Simulation summary

| Compound | Symmetry | Functional | Remark | Result |
|---|---|---|---|---|
| Na3AgTe4O14 | C2/m | r²SCAN | - | volume of the unit cell 548.4 Å³; number of atoms in the cell 44; volume per atom 12.46 Å³ |
| triclinic HgO3V | P-1, no. 2 | r²SCAN+D3(BJ) | - | unit cell volume 141.9 Å³; number of atoms in the cell 10 |
| cubic FNTi | F-43m, no. 216 | r²SCAN | - | unit cell volume 117.6 Å³; number of formula units Z 4 |
| monoclinic Ge7Se8Sn | Cm, no. 8 | rVV10 | - | unit cell volume 816.8 Å³; number of formula units Z 2 |
| monoclinic Ni3Ta | - | r²SCAN-L | - | volume of the conventional unit cell (Z = 4) 196.0 Å³ |
| trigonal AuBr6Cu5 | P3m1, no. 156 | GGA-PBEsol | - | unit-cell volume (Z = 1) 275.6 Å³ |
| monoclinic CaO8V4 | Cm, no. 8 | r²SCAN | - | unit cell volume (26 atoms) 276.9 Å³ |
| orthorhombic LaNi | Cmcm, no. 63 | GGA-PBEsol | - | conventional cell volume 173.3 Å³; number of formula units Z 4 |
| hexagonal C2SiZr | P63mc, no. 186 | GGA-PBEsol | - | conventional cell volume 105.6 Å³; number of atoms in the cell 8 |
| tetragonal Al6Ta | I4/mmm, no. 139 | EAM (force field) | doubtful: it relaxed to a cell whose proportions differ from the given one's by over 8% | volume of the conventional unit cell 237.0 Å³; number of formula units Z 2 |
| chalcopyrite CuInTe2 | - | GGA-PBEsol | - | unit cell volume 473.3 Å³; number of atoms in the cell 16 |
| orthorhombic O6Pb2RuZr | Amm2, no. 38 | GGA-PBEsol | - | unit-cell volume 266.5 Å³; number of formula units Z 2 |
| tetragonal ordered Mg0.75Zn0.25O | P4/nmm, no. 129 | SOGGA | - | unit-cell volume 150.6 Å³; number of atoms in the cell 16 |
| tetragonal BaNb2O6Sn | P4/mmm, no. 123 | MACE-MPA-0 (machine-learned potential) | - | unit cell volume 141.3 Å³; number of formula units Z 1 |
| trigonal Te6TiZr2 | P-3m1, no. 164 | r²SCAN+D3(BJ) | - | unit-cell volume (9 atoms) 264.5 Å³ |
| orthorhombic ordered ZnS0.5Se0.5 | Pmn21, no. 31 | GGA-PBEsol | - | cell volume V (8 atoms) 166.1 Å³ |